Calculated properties

| Compound | Space group | Functional | Result |
|---|---|---|---|
| monoclinic Ti$_{6}$Al$_{3}$C$_{2}$N | Cm | DFT-r2SCAN | conventional cell volume 326.1 Å³; number of formula units Z 2; volume per atom 13.59 Å³ |
| monoclinic Be$_{2}$Zn$_{3}$Se$_{3}$Te$_{2}$ | Cm | DFT-HSE06 | volume of the conventional unit cell (Z = 2) 452.7 Å³; volume per atom 22.63 Å³ |